First-principles data

LaAuGe (P63mc) | r2SCAN | mean phonon frequency (La) 96 cm-1 | mean phonon frequency (Au) 80 cm-1 | mean phonon frequency (Ge) 148 cm-1
Cu2(OH)3Cl (Pnma) | r2SCAN | mean phonon frequency (Cu) 193 cm-1 | mean phonon frequency (O) 453 cm-1 | mean phonon frequency (H) 1652 cm-1 | mean phonon frequency (Cl) 146 cm-1